Calculated properties

r2SCAN meta-GGA run on hexagonal RbZnF3 finished: average second-order on-site IFC of Rb atoms = 48 N/m, average second-order on-site IFC of Zn atoms = 173 N/m, average second-order on-site IFC of F atoms = 84 N/m
r2SCAN meta-GGA run on BaIrTeO6 (P312) finished: average second-order on-site IFC of Ba atoms = 82 N/m, average second-order on-site IFC of Ir atoms = 634 N/m, average second-order on-site IFC of Te atoms = 635 N/m, average second-order on-site IFC of O atoms = 219 N/m
r2SCAN+U run on LiFeSi2O6 (P21/c, No. 14) finished: average second-order on-site IFC of Li atoms = 46 N/m, average second-order on-site IFC of Fe atoms = 274 N/m, average second-order on-site IFC of Si atoms = 735 N/m, average second-order on-site IFC of O atoms = 333 N/m
r2SCAN meta-GGA run on Ti8C5 (R-3m) finished: average second-order on-site IFC of Ti atoms = 245 N/m, average second-order on-site IFC of C atoms = 250 N/m
r2SCAN+U run on Mg3FeSi2O8 (Pmc21) finished: average second-order on-site IFC of Mg atoms = 170 N/m, average second-order on-site IFC of Fe atoms = 161 N/m, average second-order on-site IFC of Si atoms = 745 N/m, average second-order on-site IFC of O atoms = 292 N/m
r2SCAN+rVV10 run on Ba3BiO3Cl3 (Pnma, No. 62) finished: average second-order on-site IFC of Ba atoms = 96 N/m, average second-order on-site IFC of Bi atoms = 317 N/m, average second-order on-site IFC of O atoms = 144 N/m, average second-order on-site IFC of Cl atoms = 41 N/m
r2SCAN meta-GGA run on åkermanite-type Sr2CuSi2O7 finished: average second-order on-site IFC of Sr atoms = 99 N/m, average second-order on-site IFC of Cu atoms = 173 N/m, average second-order on-site IFC of Si atoms = 747 N/m, average second-order on-site IFC of O atoms = 287 N/m
r2SCAN+rVV10 run on SO3 (P21/c, No. 14) finished: average second-order on-site IFC of S atoms = 1218 N/m, average second-order on-site IFC of O atoms = 411 N/m
r2SCAN+U run on MnP2O7 (P-1, No. 2) finished: average second-order on-site IFC of Mn atoms = 494 N/m, average second-order on-site IFC of P atoms = 957 N/m, average second-order on-site IFC of O atoms = 375 N/m
r2SCAN meta-GGA run on Cu3VO6 (Cmc21, No. 36) finished: average second-order on-site IFC of Cu atoms = 267 N/m, average second-order on-site IFC of V atoms = 732 N/m, average second-order on-site IFC of O atoms = 238 N/m
r2SCAN+rVV10 run on chalcopyrite LiInTe2 (I-42d) finished: average second-order on-site IFC of Li atoms = 40 N/m, average second-order on-site IFC of In atoms = 118 N/m, average second-order on-site IFC of Te atoms = 94 N/m
r2SCAN+rVV10 run on CuAlBr4 (P-42c, No. 112) finished: average second-order on-site IFC of Cu atoms = 48 N/m, average second-order on-site IFC of Al atoms = 204 N/m, average second-order on-site IFC of Br atoms = 90 N/m
r2SCAN+U run on FeScIn2O6 (R3, No. 146) finished: average second-order on-site IFC of Fe atoms = 230 N/m, average second-order on-site IFC of Sc atoms = 248 N/m, average second-order on-site IFC of In atoms = 259 N/m, average second-order on-site IFC of O atoms = 186 N/m
r2SCAN meta-GGA run on Rb2NaCo(CN)6 (P21/c, No. 14) finished: average second-order on-site IFC of Rb atoms = 23 N/m, average second-order on-site IFC of Na atoms = 45 N/m, average second-order on-site IFC of Co atoms = 597 N/m, average second-order on-site IFC of C atoms = 741 N/m, average second-order on-site IFC of N atoms = 624 N/m
r2SCAN meta-GGA run on CsIn3O5 (Pnma, No. 62) finished: average second-order on-site IFC of Cs atoms = 58 N/m, average second-order on-site IFC of In atoms = 261 N/m, average second-order on-site IFC of O atoms = 164 N/m
r2SCAN+U run on Ba3CoRu2O9 (P-3m1, No. 164) finished: average second-order on-site IFC of Ba atoms = 117 N/m, average second-order on-site IFC of Co atoms = 137 N/m, average second-order on-site IFC of Ru atoms = 505 N/m, average second-order on-site IFC of O atoms = 163 N/m
r2SCAN meta-GGA run on BaPtGe (P213, No. 198) finished: average second-order on-site IFC of Ba atoms = 57 N/m, average second-order on-site IFC of Pt atoms = 144 N/m, average second-order on-site IFC of Ge atoms = 148 N/m
r2SCAN+rVV10 run on CdSn2F6·6H2O (P-1, No. 2) finished: average second-order on-site IFC of Cd atoms = 160 N/m, average second-order on-site IFC of Sn atoms = 195 N/m, average second-order on-site IFC of O atoms = 550 N/m, average second-order on-site IFC of H atoms = 258 N/m, average second-order on-site IFC of F atoms = 87 N/m
r2SCAN+rVV10 run on RbTbSe2 (R-3m, No. 166) finished: average second-order on-site IFC of Rb atoms = 37 N/m, average second-order on-site IFC of Tb atoms = 117 N/m, average second-order on-site IFC of Se atoms = 88 N/m
r2SCAN meta-GGA run on Sr2CaBN3 (P4/mmm, No. 123) finished: average second-order on-site IFC of Sr atoms = 132 N/m, average second-order on-site IFC of Ca atoms = 78 N/m, average second-order on-site IFC of B atoms = 554 N/m, average second-order on-site IFC of N atoms = 251 N/m
r2SCAN+rVV10 run on C4H6ClLiO6 (P-1, No. 2) finished: average second-order on-site IFC of Li atoms = 78 N/m, average second-order on-site IFC of H atoms = 230 N/m, average second-order on-site IFC of C atoms = 837 N/m, average second-order on-site IFC of O atoms = 395 N/m, average second-order on-site IFC of Cl atoms = 1333 N/m
r2SCAN+rVV10 run on InGaS3 (Cmc21) finished: average second-order on-site IFC of In atoms = 130 N/m, average second-order on-site IFC of Ga atoms = 180 N/m, average second-order on-site IFC of S atoms = 137 N/m
r2SCAN meta-GGA run on Ba5Y8Zn4O21 (I4/m, No. 87) finished: average second-order on-site IFC of Ba atoms = 100 N/m, average second-order on-site IFC of Y atoms = 243 N/m, average second-order on-site IFC of Zn atoms = 172 N/m, average second-order on-site IFC of O atoms = 141 N/m
r2SCAN+U run on Fe2P2O7 (P21/c, No. 14) finished: average second-order on-site IFC of Fe atoms = 155 N/m, average second-order on-site IFC of P atoms = 1001 N/m, average second-order on-site IFC of O atoms = 360 N/m